1. Hf6RhAl2 in P-62m: DFT-r2SCAN resistivity times mean free path along worst axis 27.9 ×10⁻¹⁶ Ω m²